Simulation summary

1. Ir₅Ni₃ [I4̄m2, #119], (001)-plane biaxial strain: -2.4%, cell clamped out of plane: DFT-HSE06 density of electronic states g(E) within roughly 0.2 eV on either side of the Fermi level 0.898 states/eV per atom, energy difference ΔE with respect to the unstrained lattice 36.37 meV atom⁻¹, half-trace of the in-plane stress tensor (compression negative) -20.33 GPa